Calculated properties

Crystal; Symmetry; System; Functional; Remark; Result; measured
B1 PbSe; -; -1.2% (110) biaxial strain; PET-OMAD-S (machine-learned potential); -; lowest zone-center optical phonon frequency (negative if imaginary) 47.08 cm^-1; -
MnGaGe; P4/nmm, no. 129; -; MACE-MPA-0 (machine-learned potential); -; lowest zone-center optical phonon frequency (negative if imaginary) 96.90 cm^-1; -
Hg2ZnSSe2; P3m1; -; PET-MAD-S 1.6 (machine-learned potential); -; lowest zone-center optical phonon frequency (negative if imaginary) 17.78 cm^-1; -
ordered Cs₀.₄Li₀.₆I; C2/m, no. 12; under 6 GPa pressure; r2SCAN meta-GGA; -; "lowest zone-center optical phonon frequency (negative if imaginary) 45.48 cm^-1; average high-frequency dielectric constant 3.707; mean long-wavelength refractive index 1.925"; -
Cs₅H₃F₂; C2/m, no. 12; -; PET-MAD-S 1.6 (machine-learned potential); -; lowest zone-center optical phonon frequency (negative if imaginary) 35.98 cm^-1; -
ordered Hg₀.₅Cd₀.₅Se₀.₇₅Te₀.₂₅; Pm, no. 6; -0.75% (100) biaxial strain; r2SCAN meta-GGA; -; lowest zone-center optical phonon frequency (negative if imaginary) 17.76 cm^-1; -
R-Nb₂O₅; -; [010] axis strained uniaxially by -2%; DFT (PBEsol); -; "lowest zone-center optical phonon frequency (negative if imaginary) 116.3 cm^-1; average high-frequency dielectric constant 5.210; mean long-wavelength refractive index 2.283"; unstrained Nb2O5 (B, C2/c): refractive index 2.64 (at 632.8 nm)
O; Cmme, no. 67; -; BEEF-vdW; -; lowest zone-center optical phonon frequency (negative if imaginary) 90.54 cm^-1; -
TiSiO₄; Cmmm, no. 65; -; PET-OMAD-S+D3(BJ) (machine-learned potential); -; "lowest zone-center optical phonon frequency (negative if imaginary) 127.8 cm^-1; mean phonon thermal conductivity κ_ph at a temperature of 300 K 30.31 W/(m·K); mean phonon thermal conductivity κ_ph at 300 K, excluding phonon-isotope scattering 30.63 W/(m·K)"; -
Na₂LiTaS₄; P4̄2m, no. 111; -; DFT-LDA; -; lowest zone-center optical phonon frequency (negative if imaginary) 33.44 cm^-1; -
CdZnGeSe₄; I4̄, no. 82; [100] axis strained by +2.4%, remaining dimensions unchanged; r2SCAN meta-GGA; -; lowest zone-center optical phonon frequency (negative if imaginary) 64.03 cm^-1; -
Gd₂MnFe₂; Immm, no. 71; under 2.5 GPa pressure; PET-OMat-S (machine-learned potential); doubtful: it relaxed to a cell whose proportions differ from the given one's by over 8%; lowest zone-center optical phonon frequency (negative if imaginary) 87.80 cm^-1; -
TaTiWMo; P4mm, no. 99; -; PET-OMat-S (machine-learned potential); -; lowest zone-center optical phonon frequency (negative if imaginary) 107.0 cm^-1; -
Cu₇Si; Fm3̄m, no. 225; -; PET-OMAD-S (machine-learned potential); -; lowest zone-center optical phonon frequency (negative if imaginary) 90.39 cm^-1; -
AuS₂I; C222₁, no. 20; -; HSE06+D3; -; lowest zone-center optical phonon frequency (negative if imaginary) 27.43 cm^-1; -
Ti₆O; P3̄1m, no. 162; [112̄0] axis strained by +2%, remaining dimensions unchanged; r2SCAN meta-GGA; -; lowest zone-center optical phonon frequency (negative if imaginary) 152.8 cm^-1; -
Ga2PAs; P3m1; on the lattice of In2PAs; MACE-MPA-0 (machine-learned potential); -; lowest zone-center optical phonon frequency (negative if imaginary) 54.36 cm^-1; -
SnPb3F4Br4; Cm; +1.6% uniaxial strain along [010]; rVV10; -; lowest zone-center optical phonon frequency (negative if imaginary) 32.90 cm^-1; -
K₂YBiS₄; P2/m, no. 10; [100] axis strained uniaxially by +0.75%; HSE06 hybrid DFT; -; lowest zone-center optical phonon frequency (negative if imaginary) 49.05 cm^-1; -
Nb2Mo3; R-3m; at 4 GPa; DFT (PBEsol); -; lowest zone-center optical phonon frequency (negative if imaginary) 203.6 cm^-1; -
CuGa₃As₂Te₂; P4̄m2, no. 115; -; r2SCAN meta-GGA; -; "lowest zone-center optical phonon frequency (negative if imaginary) 50.36 cm^-1; mean phonon thermal conductivity κ_ph at a temperature of 300 K 13.82 W/(m·K); κ_lat ⊥ c at 300 K 15.61 W/(m·K); lattice thermal conductivity parallel to c (300 K) 10.26 W/(m·K); mean phonon thermal conductivity κ_ph at 300 K, excluding phonon-isotope scattering 14.21 W/(m·K)"; -
BSi₂As; I4̄2d, no. 122; -; MACE-MPA-0 (machine-learned potential); -; lowest zone-center optical phonon frequency (negative if imaginary) 94.95 cm^-1; -
Sn₃P₄; P4̄3m, no. 215; -; PET-OMat-S (machine-learned potential); -; "lowest zone-center optical phonon frequency (negative if imaginary) 79.44 cm^-1; mean phonon thermal conductivity κ_ph at a temperature of 300 K 15.51 W/(m·K); mean phonon thermal conductivity κ_ph at 300 K, excluding phonon-isotope scattering 17.30 W/(m·K)"; -
AlCoMoNi; Pmmm, no. 47; -; DFT (PBEsol); -; lowest zone-center optical phonon frequency (negative if imaginary) 91.01 cm^-1; -
RbLi2F3; I4/mmm; -; HSE06 hybrid DFT; -; lowest zone-center optical phonon frequency (negative if imaginary) 99.81 cm^-1; -
CuGa₃P₂Te₂; P4̄m2, no. 115; -; PET-MAD-S 1.6 (machine-learned potential); -; "lowest zone-center optical phonon frequency (negative if imaginary) 56.35 cm^-1; mean phonon thermal conductivity κ_ph at a temperature of 300 K 11.88 W/(m·K); κ_lat ⊥ c at 300 K 13.40 W/(m·K); lattice thermal conductivity parallel to c (300 K) 8.847 W/(m·K); mean phonon thermal conductivity κ_ph at 300 K, excluding phonon-isotope scattering 12.29 W/(m·K)"; -
NpPt; Cmcm; -; DFT (PBEsol); -; lowest zone-center optical phonon frequency (negative if imaginary) 51.10 cm^-1; -
CO₂; C2, no. 5; -3% (001) biaxial strain; r2SCAN meta-GGA; -; "lowest zone-center optical phonon frequency (negative if imaginary) 161.8 cm^-1; average high-frequency dielectric constant 2.711; mean long-wavelength refractive index 1.647"; unstrained CO2 (solid, Pa-3): refractive index 1.41 (at 589 nm)
Au₃Li; P4/mmm, no. 123; -; BEEF-vdW; -; lowest zone-center optical phonon frequency (negative if imaginary) 45.04 cm^-1; -
SO3; P21/c; +3% biaxial strain in the (010) plane; HSE06+D3(BJ); -; lowest zone-center optical phonon frequency (negative if imaginary) 33.63 cm^-1; -
Nb₃Mo₂Cu; P4/mmm, no. 123; -; HISS; -; lowest zone-center optical phonon frequency (negative if imaginary) 65.66 cm^-1; -
PuRu2; P63/mmc; -; MACE-MPA-0 (machine-learned potential); -; lowest zone-center optical phonon frequency (negative if imaginary) 17.71 cm^-1; -